{"compound": "Lu4Al2O9", "space_group": "P21/c", "system": "(001) surface", "method": "DFT-r2SCAN", "surface energy γ [J m⁻²]": 1.34}
{"compound": "MgPPd(110) slab", "space_group": "F-43m", "method": "DFT-r2SCAN", "remark": "perhaps lowered by a distortion", "surface energy γ [J m⁻²]": 0.76}
{"compound": "LaGeSbO6", "space_group": "P312", "system": "(10-10) surface", "method": "r2SCAN+rVV10", "remark": "may be polar", "surface energy γ [J m⁻²]": 1.59}
{"compound": "Al2PSb(112) slab", "space_group": "I-42d", "method": "DFT-r2SCAN", "surface energy γ [J m⁻²]": 0.95}
{"compound": "Ga3InMg4Sb4Se4(11-22) slab", "space_group": "P3m1", "method": "r2SCAN+rVV10", "remark": "may be polar", "surface energy γ [J m⁻²]": 0.68}
{"compound": "Li12Mg5S15Zn4(013) slab", "space_group": "Imm2", "method": "DFT-r2SCAN", "remark": "may be polar", "surface energy γ [J m⁻²]": 0.62}
{"compound": "AlGd(001) slab", "space_group": "Cmcm", "system": "outermost layer half a plane of Al, subsurface Gd2Al", "method": "DFT-r2SCAN", "surface energy γ [J m⁻²]": 1.19}
{"compound": "As2RhSc6(10-10) slab", "space_group": "P-62m", "system": "t_film = 12.7 Å", "method": "r2SCAN+SOC", "remark": "doubtful: it includes the strain energy of another functional's geometry", "surface energy γ [J m⁻²]": 0.92}
{"compound": "Ge2Na3P3Sn(001) slab", "space_group": "Cm", "method": "DFT-r2SCAN", "remark": "may be polar", "surface energy γ [J m⁻²]": 0.80}
{"compound": "Bi3VO7", "space_group": "P-1", "system": "(001) surface, ending in Bi over O", "method": "DFT-r2SCAN", "surface energy γ [J m⁻²]": 0.36}
{"compound": "La3Ga5O12", "space_group": "Ia-3d", "system": "(211) surface", "method": "DFT-r2SCAN", "remark": "may be polar", "surface energy γ [J m⁻²]": 1.46}
{"compound": "Bi2O5Te(021) slab", "space_group": "Cm", "method": "DFT-r2SCAN", "surface energy γ [J m⁻²]": 0.37}
{"compound": "SrCa3O4", "space_group": "Cmmm", "system": "(021) surface", "method": "DFT-r2SCAN", "surface energy γ [J m⁻²]": 0.70}
{"compound": "GeRh2Sc(101) slab", "space_group": "I4/mmm", "system": "outermost layer half a plane of Sc, subsurface Rh", "method": "DFT-r2SCAN", "surface energy γ [J m⁻²]": 1.87}
{"compound": "Pb8Zr4Ti3SnO24", "space_group": "I4mm", "system": "(110) surface", "method": "DFT-r2SCAN", "surface energy γ [J m⁻²]": 1.01}
{"compound": "AgBaLaSe3(001) slab", "space_group": "Cmcm", "system": "outermost layer half a plane of BaAgSe, subsurface Se", "method": "r2SCAN+rVV10", "surface energy γ [J m⁻²]": 0.72}